First-principles data

[DFT-r2SCAN] TaVN2 (Cm, #8): unit-cell volume = 188.3 Å³, number of atoms in the cell = 16
[DFT-r2SCAN] PaTcGe (Pnma, #62): unit-cell volume (12 atoms) = 230.3 Å³
[DFT-PBEsol] HfSiC2 (R3m, #160): unit-cell volume (hexagonal axes) = 155.6 Å³, number of formula units Z = 3, volume per atom = 12.96 Å³
[rev-vdW-DF2] HfSTe (P2/m, #10): unit-cell volume = 156.5 Å³, number of atoms in the cell = 6, volume per atom = 26.09 Å³